When tetragonal magnesium boron nitride (P4/mmm, #123) is calculated with r2SCAN, the conventional cell volume (Z = 1) is 74.29 Å³.